Q: What does r2SCAN-L give for CuAuNi2 in No. 123?
A: The unit cell volume is 51.04 Å³ and the number of formula units Z is 1.

Q: What does r2SCAN+rVV10 give for SnAuYSe3 in No. 62?
A: The unit cell volume (Z = 4) is 627.6 Å³ and the volume per atom is 26.15 Å³.

Task: estimate the r2SCAN+U result for Pt3CdO6 in No. 65.
Answer: unit cell volume (20 atoms) 234.8 Å³

Task: estimate the hybrid DFT (HSE06) result for κ-gallium oxide.
Answer: unit cell volume (Z = 8) 406.4 Å³ and volume per atom 10.16 Å³

Task: estimate the DFT (PBEsol) result for Ta3SiB4 in Pmmm.
Answer: unit cell volume 83.84 Å³ and number of atoms in the cell 8

Q: What does hybrid DFT (HSE06) give for TiWC2 in No. 157?
A: The unit cell volume is 133.1 Å³ and the number of formula units Z is 3.

Task: estimate the DFT (PBE) result for TaYLi in No. 194.
Answer: unit cell volume (Z = 2) 126.8 Å³ and volume per atom 21.14 Å³

Q: What does r2SCAN+rVV10 give for Sc2YS4 in No. 63?
A: The unit cell volume (28 atoms) is 562.2 Å³.

Task: estimate the DFT (r2SCAN) result for MnNi2CdSn in P3m1.
Answer: unit cell volume 81.25 Å³ and number of formula units Z 1

Q: What does PET-MAD-S 1.6 (machine-learned potential) give for Mo5WTa2 in No. 139?
A: The unit cell volume is 260.2 Å³ and the number of formula units Z is 2.

Task: estimate the DFT (r2SCAN) result for AlNi2La2 in No. 71.
Answer: unit cell volume (10 atoms) 208.5 Å³ and volume per atom 20.85 Å³

Q: What does DFT (r2SCAN) give for CoFeTi2 in No. 225?
A: The unit cell volume is 211.8 Å³ and the number of formula units Z is 4.

Q: What does PET-OMat-S (machine-learned potential) give for MnTaTi2 in No. 139?
A: The unit cell volume (16 atoms) is 249.0 Å³.

Task: estimate the MACE-MPA-0 (machine-learned potential) result for AlB2-type yttrium diboride in No. 191.
Answer: unit cell volume 35.85 Å³ and number of formula units Z 1

Task: estimate the DFT (r2SCAN) result for cubic boron arsenide in No. 216.
Answer: unit cell volume (Z = 4) 109.6 Å³

Task: estimate the r2SCAN+rVV10 result for Ti3S2Te4 in No. 156.
Answer: unit cell volume (Z = 1) 223.3 Å³

Q: What does r2SCAN+rVV10 give for ScGaS3 in P3c1?
A: The unit cell volume is 1536 Å³ and the number of formula units Z is 14.

Task: estimate the r2SCAN+rVV10 result for Sn7Mn2Cd7Ag16Te24S6I2 in No. 8.
Answer: unit cell volume 3996 Å³ and number of formula units Z 2

Task: estimate the DFT (LDA) result for indium sulfide in No. 167.
Answer: unit cell volume (hexagonal axes) 646.4 Å³ and number of atoms in the cell 30

Q: What does DFT (PBEsol) give for Ni2Co2Ru in No. 12?
A: The unit cell volume is 110.3 Å³ and the number of atoms in the cell is 10.

Task: estimate the r2SCAN+rVV10 result for CaCuO2 in P4/mmm.
Answer: unit cell volume (4 atoms) 45.96 Å³

Q: What does GFN1-xTB (tight binding) give for ordered Mo0.5W0.5SSe in No. 187?
A: The unit cell volume (6 atoms) is 109.2 Å³ and the volume per atom is 18.21 Å³.

Q: What does r2SCAN+rVV10 give for AgTl2BSe4 in No. 2?
A: The unit cell volume (16 atoms) is 398.7 Å³.

Q: What does DFT (r2SCAN) give for AlBN2 in No. 4?
A: The unit cell volume is 144.0 Å³, the number of formula units Z is 4 and the volume per atom is 9.000 Å³.

Task: estimate the DFT (r2SCAN) result for RhMo in No. 65.
Answer: unit cell volume (Z = 4) 117.8 Å³ and volume per atom 14.72 Å³

Q: What does hybrid DFT (HSE06) give for Zn3MgO4 in No. 31?
A: The unit cell volume is 190.6 Å³ and the number of formula units Z is 2.

Q: What does EAM (force field) give for bcc titanium?
A: The unit cell volume (2 atoms) is 33.62 Å³.

Task: estimate the MACE-MPA-0 (machine-learned potential) result for Sr2Bi2O2S3 in C2/m.
Answer: unit cell volume (18 atoms) 425.3 Å³

Q: What does r2SCAN+rVV10 give for TaO2 in C2221?
A: The unit cell volume is 281.8 Å³, the number of formula units Z is 8 and the volume per atom is 11.74 Å³.

Q: What does DFT (r2SCAN) give for RuIr2Zn9 in R-3m?
A: The unit cell volume (hexagonal axes) is 490.3 Å³ and the number of formula units Z is 3.

Q: What does vdW-DF3-opt2 give for LaKSTe in No. 160?
A: The unit cell volume (hexagonal axes, 12 atoms) is 393.6 Å³.

Task: estimate the DFT (r2SCAN) result for Ti4CoSi in P4/mcc.
Answer: unit cell volume 181.4 Å³, number of atoms in the cell 12 and volume per atom 15.12 Å³